First-principles data

Formula  Space group  Functional  Result
Sr-Mg-Ag-Zn compound SrMg$_{2}$Ag$_{4}$Zn  R$\bar{3}$m, No. 166  r2SCAN  volume 21.4 Å³ per atom
Hf4WZn3  P4/mmm  r2SCAN  nearest neighbours (Hf–W) 2.84 Å; nearest neighbours (Hf–Zn) 2.85 Å
SrPtIrO6  P312  r2SCAN  energy above hull 0.0 meV/atom; cohesive energy 4.83 eV/atom; density 7.47 g/cm³; formation energy with spin-orbit coupling -1.339 eV/atom
AlZn$_{2}$PN$_{4}$  Pmn2$_{1}$, No. 31  HSE06  volume 10.4 Å³ per atom